Calculated properties

| compound | symmetry | functional | volume V after geometry optimisation with a machine-learned force field [Å3/atom] | ML-potential energy of formation for structures optimised with the same potential [eV atom⁻¹] | machine-learned force field energy above the hull of competing phases at MLFF-optimised geometries [meV atom⁻¹] |
|---|---|---|---|---|---|
| LaAu$_3$ | No. 63 | the learned potential PET-MAD, at its own relaxed structure and not DFT's | 22.26 | -0.692 | 38 |
| Cs$_2$KAs | No. 216 | the learned potential PET-MAD, at its own relaxed structure and not DFT's | 39.12 | -0.405 | 41 |